## LiMnO5S (space group Cc, no. 9)
r2SCAN meta-GGA results
cell volume V: 353.0 Å³
number of formula units Z: 4